According to r2SCAN+rVV10, ZnGa2SiAs4 (I-42m) has a magnetic moment of 0.00 μB/formula unit. According to r2SCAN, Be3Ta2N4 (P-6m2) has a magnetic moment of 0.00 μB/formula unit. At the r2SCAN level, Cu16SiB16S31 (P2) shows a magnetic moment of 0.00 μB/formula unit. At the r2SCAN level, V8N (C2/m) shows a magnetic moment of 0.00 μB/formula unit. At the r2SCAN+U level, orthorhombic ErCrO3 (remark: 4f moments left out) shows a magnetic moment of 0.00 μB/formula unit. According to PBE, Na(PF6)Ar (F-43m) has a magnetic moment of 0.00 μB/formula unit. According to r2SCAN, Lu6SeS4 (C2/m) has a magnetic moment of 0.00 μB/formula unit. According to r2SCAN, InSe (C2/m) has a magnetic moment of 0.00 μB/formula unit.